Calculated properties

At the rev-vdW-DF2 level, Cu₂MoSe₄ (I4̄2m) shows a unit-cell volume of 326.5 Å³, a number of atoms in the cell of 14 and a volume per atom of 23.32 Å³.